DFT results

Crystal	Symmetry	Method	Result
monoclinic In<sub>2</sub>S<sub>2</sub>Te	Cc, #9	DFT-PBEsol	volume of the conventional unit cell 592.0 Å³; number of atoms in the cell 20
SnMgO2	P4mm	DFT (LDA)	unit cell volume (4 atoms) 67.48 Å³
orthorhombic Ni<sub>2</sub>GeSi	Pmn2<sub>1</sub>, #31	DFT-PBE	volume of the unit cell 103.7 Å³; number of formula units Z 2
Dy6Ni16Si7	Fm-3m	DFT-r2SCAN	cell volume V 1587 Å³; number of formula units Z 4